Computed values

When Sr3Fe2(SeO3)6 (R-3c, rhombohedral) is calculated with r2SCAN+U and HSE06, the high-frequency dielectric constant ε∞ is 3.30, the lattice contribution to the static dielectric constant is 5.41, the refr. index is 1.82, the birefringence Δn is 0.099, the below-gap reflectance is 0.084 and the αe is 45.9 Å³ per formula unit.
We ran r2SCAN on DyWB4 (Pbam) and found that its high-frequency dielectric constant ε∞ is 29.8, its lattice contribution to the static dielectric constant is 5.81, its refr. index is 5.46, its birefringence Δn is 0.550, its below-gap reflectance is 0.477 and its αe is 13.7 Å³ per formula unit.
We ran HSE06 on CaCoGeO4 (Pnma, orthorhombic) and found that its high-frequency dielectric constant ε∞ is 3.19, its refr. index is 1.79, its birefringence Δn is 0.109, its below-gap reflectance is 0.080 and its αe is 9.10 Å³ per formula unit.
We ran r2SCAN and r2SCAN+rVV10 on stannite-type Cu2ZnSiTe4 and found that its high-frequency dielectric constant ε∞ is 11.1, its lattice contribution to the static dielectric constant is 1.54, its refr. index is 3.34, its birefringence Δn is 0.141, its below-gap reflectance is 0.290 and its αe is 38.6 Å³ per formula unit.
We ran HSE06 on cobalt pyrophosphate (P-1, triclinic) and found that its high-frequency dielectric constant ε∞ is 3.06, its refr. index is 1.75, its birefringence Δn is 0.024, its below-gap reflectance is 0.074 and its αe is 11.6 Å³ per formula unit.
We ran HSE06 on AgCd2GaO4 (I-42m, tetragonal) and found that its high-frequency dielectric constant ε∞ is 4.33, its refr. index is 2.08, its birefringence Δn is 0.036, its below-gap reflectance is 0.123 and its αe is 14.9 Å³ per formula unit.
We ran HSE06 on Cs2SiP2 (Ibam, orthorhombic) and found that its high-frequency dielectric constant ε∞ is 5.05, its refr. index is 2.25, its birefringence Δn is 0.410, its below-gap reflectance is 0.148 and its αe is 22.2 Å³ per formula unit.
When Sn2P2Se6 (Pc) is calculated with HSE06, the high-frequency dielectric constant ε∞ is 8.85, the refr. index is 2.97, the birefringence Δn is 0.124, the below-gap reflectance is 0.247 and the αe is 45.2 Å³ per formula unit.